Calculated properties

r2SCAN, against HSE06's band edges run on bismuth tantalate (BiTaO₄) (Pnna, #52), titanium substitutional on bismuth (TiBi) finished: position of the defect's donor level below E_CBM = 1.35 eV, acceptor level position above Ev = 3.84 eV, ionisation energy of the defect's deepest level with respect to the closer band edge = 1.35 eV